When LuGaSe2 in No. 166 is calculated with r2SCAN + SOC, the hole-band spin splitting is 0.00 meV, the VB spin-splitting coefficient α is 0.00 eV Å, the energy separation of the spin-split conduction bands is 0.00 meV and the conduction-band spin-splitting constant α is 0.00 eV Å. When the point defect Si_{i} in Ba5Si2N6 in No. 19 (assuming phase equilibrium with the bulk decomposition products) is calculated with r2SCAN with HSE06 band edges, the formation energy at the VBM for charge state +1 is 2.93 eV and the formation energy at the VBM for charge state 0 is 4.71 eV.